Calculated properties

orthorhombic RuSi2 in No. 64, at 300 kelvin by r²SCAN -> cubic forces at classical thermal displacements percent of harmonic 12, four phonon percent of heat carrying phonons scattering 2, tunnelling percent of conductivity 2
orthorhombic perovskite barium zirconium sulfide, at 300 kelvin by r2SCAN+rVV10 -> cubic forces at classical thermal displacements percent of harmonic 18, four phonon percent of heat carrying phonons scattering 9, tunnelling percent of conductivity 22